Computed values

## HfGe2 in Cmcm
DFT-r2SCAN results
EPC constant λ: 0.34
percentage of the electron-phonon coupling constant λ from the three lowest branches: 20 %
T_c: 0.00 K
T_c (anisotropic): 0.00 K
renormalized Sommerfeld coefficient γ_0(1 + λ_ep): 2.5 mJ/(K² mol of formula units)
Fermi-level density of states g(E_F) summed over spin: 0.26 per eV per atom
observed: superconducting temperature 2.2 K

## Er4Sb3 in I-43d, no. 220
DFT-r2SCAN results
EPC constant λ: 0.56
percentage of the electron-phonon coupling constant λ from the three lowest branches: 16 %
T_c (superconducting, no 4f moments): 1.2 K
anisotropic-gap critical temperature with the 4f electrons treated as non-magnetic: 1.3 K
critical temperature T_c from McMillan's formula with 4f magnetism ignored: 1.3 K
critical temperature T_c from the Allen–Dynes formula with the 4f electrons treated as nonmagnetic: 1.4 K

## In3Pt2 in P-3m1, no. 164
DFT-r2SCAN results
EPC constant λ: 0.22
percentage of the electron-phonon coupling constant λ from the three lowest branches: 38 %
T_c: 0.00 K
T_c (anisotropic): 0.00 K
renormalized Sommerfeld coefficient γ_0(1 + λ_ep): 2.9 mJ/(K² mol of formula units)
Fermi-level density of states g(E_F) summed over spin: 0.20 per eV per atom

## CuRu4Nb3 in I4/mmm, no. 139
DFT-r2SCAN results
EPC constant λ: 0.50
percentage of the electron-phonon coupling constant λ from the three lowest branches: 15 %
T_c: 1.4 K
T_c (anisotropic): 2.9 K
critical temperature T_c estimated with McMillan's equation: 1.5 K
Tc (Allen-Dynes): 1.6 K